First-principles data

Formula, Method, Work per unit area to separate the interface into two free surfaces [J m-2], Minimum atom–atom distance between film and substrate [Å], Interfacial dipole [eV]
R-3 CaPdF6(01-12) on Pmc21 AlGaN2(100) [wurtzite (11-20)], r2SCAN+rVV10, 2.36, 1.75, 1.25
"Fm-3m Na2S(110) on Fm-3m KCl(100), fit 2", r2SCAN+rVV10, 0.254, 2.76, 0.442
P-3m1 Ba5Ta4O15(0001) on Pbam Ca2SnO4(010), r2SCAN+rVV10, 1.03, 2.21, -1.14
Fm-3m ThO2(111) covered by P6_3mc InN(10-10), r2SCAN+rVV10, 1.18, 2.21, 0.813